YOF (P4/nmm) | PBEsol+U | unit cell volume (Z = 2): 68.64 Å³
Y₂SiTe (R3̄m) | r2SCAN+rVV10 | conventional cell volume (hexagonal axes, Z = 3): 327.1 Å³
BeCd₄Te₅ (R3m) | PBEsol | unit cell volume (hexagonal axes): 953.1 Å³ | number of atoms in the cell: 30
Rh5PtAl6 (Cmmm) | HSE06 | unit cell volume: 319.7 Å³ | number of formula units Z: 2 | volume per atom: 13.32 Å³
Ir₃Sc₂Si (R3̄m) | r2SCAN | volume of the unit cell (hexagonal axes): 286.4 Å³ | number of atoms in the cell: 18
InSbTe₃ (Cm) | rev-vdW-DF2 | unit cell volume: 323.0 Å³ | number of formula units Z: 2 | volume per atom: 32.30 Å³
Al₃Sc₂Y₃O₁₂ garnet | HSEsol | unit cell volume (160 atoms): 1829 Å³ | volume per atom: 11.43 Å³
Nb₁₇O₄₇ (P2/m) | MACE-MPA-0 (machine-learned potential) | unit-cell volume (64 atoms): 972.9 Å³